Task: estimate the r2SCAN+rVV10 with HSE06 band edges result for cubic TiRu (111) on top of trigonal Ho2O2Se (0001) (remark: this method failed a lab check: a barrier's change between two metals on one substrate; 4f levels left out).
Answer: electron injection barrier 1.25 eV and hole injection barrier 1.71 eV

Task: estimate the r2SCAN+rVV10 with HSE06 band edges result for Pnma CoB(210) on Pnma CaSnO3(010) (remark: this method failed a lab check: a barrier's change between two metals on one substrate).
Answer: electron injection barrier 1.40 eV and hole injection barrier 2.81 eV

Task: estimate the r2SCAN+rVV10 with HSE06 band edges result for tetragonal W5Si3 (101) on top of monoclinic Nb2O5 (100) (remark: this method failed a lab check: a barrier's change between two metals on one substrate).
Answer: electron injection barrier 0.42 eV and hole injection barrier 3.69 eV

Q: What does r2SCAN with HSE06 band edges give for Er3Si5 in contact with InP (100) (remark: this method failed a lab check: a barrier's change between two contacts on one III–V crystal; this method failed a lab check: a barrier's change between two nitrides or other such compounds on Si or Ge; 4f levels left out)?
A: The electron injection barrier is 0.20 eV and the hole injection barrier is 1.13 eV.

Task: estimate the r2SCAN+rVV10 with HSE06 band edges result for a Ca2N contact to MoSe2 monolayer (remark: this method failed a lab check: a barrier's change between two contacts, against spectra).
Answer: electron injection barrier 0.534 eV and hole injection barrier 1.271 eV

When Al on GaN is measured, the Schottky barrier for electrons is 0.8 eV (n-type, chemically cleaned, air-exposed, SXPS).
Task: estimate the r2SCAN+rVV10 with HSE06 band edges result for the GaN (11−20) (wurtzite type)/Al (001) interface.
Answer: electron injection barrier 0.90 eV

Q: What does r2SCAN+rVV10 with HSE06 band edges give for L12 ScRh3 (111) on top of trigonal HfS2 (0001) (remark: this method failed a lab check: a barrier's change between two metals on one substrate)?
A: The electron injection barrier is 0.26 eV and the hole injection barrier is 1.58 eV.

Q: What does r2SCAN with HSE06 band edges give for ScPd on AlAs(001) (remark: this method failed its lab check)?
A: The electron injection barrier is 0.62 eV and the hole injection barrier is 1.37 eV.

Q: What does r2SCAN with HSE06 band edges give for BaGe6 in contact with β-Ga2O3 (001) (remark: this method failed its lab check)?
A: The electron injection barrier is -0.10 eV and the hole injection barrier is 4.29 eV.

Task: estimate the r2SCAN+rVV10 with HSE06 band edges result for tetragonal Ni2B (110) on top of monoclinic HfO2 (11-1) (remark: this method failed a lab check: a barrier's change between two metals on one substrate).
Answer: electron injection barrier 2.02 eV and hole injection barrier 3.64 eV

Q: What does r2SCAN+rVV10 with HSE06 band edges give for a RhTe2 contact to Sb2Te3 monolayer (remark: this method failed a lab check: a barrier's change between two contacts, against spectra)?
A: The electron injection barrier is 0.255 eV and the hole injection barrier is 0.479 eV.

In the lab, TiN on HfO2 shows a Schottky barrier for electrons of 2.6 eV (polycrystalline ALD film). In the lab, TiN on HfO2 (monoclinic) shows a Schottky barrier for holes of 3.7 eV (film, insulator valence band edge below metal Fermi level, photoelectron spectroscopy).
Q: What does r2SCAN+rVV10 with HSE06 band edges give for cubic TiN (100) on top of tetragonal HfO2 (100) (remark: this method failed a lab check: a barrier's change between two metals on one substrate)?
A: The electron injection barrier is 1.90 eV and the hole injection barrier is 4.40 eV.

Task: estimate the r2SCAN+rVV10 with HSE06 band edges result for fcc Cu (111) on top of CaFe2O4-type SrIn2O4 (100) (remark: this method failed a lab check: a barrier's change between two metals on one substrate).
Answer: electron injection barrier 0.812 eV and hole injection barrier 2.68 eV

Q: What does r2SCAN+rVV10 with HSE06 band edges give for Pm-3m Ni3Si(100) on P21/c HfO2(10-1) (remark: this method failed a lab check: a barrier's change between two metals on one substrate)?
A: The electron injection barrier is 2.30 eV and the hole injection barrier is 3.36 eV.

Task: estimate the r2SCAN+rVV10 with HSE06 band edges result for δ-NbN (100) on top of hexagonal SrAgP (10-14) (remark: this method failed a lab check: a barrier's change between two metals on one substrate).
Answer: electron injection barrier 0.88 eV and hole injection barrier 0.06 eV

Q: What does r2SCAN+rVV10 with HSE06 band edges give for tetragonal YSi2 (001) on top of tetragonal ZnSnP2 (100) (remark: this method failed a lab check: a barrier's change between two metals on one substrate)?
A: The electron injection barrier is 0.878 eV and the hole injection barrier is 0.839 eV.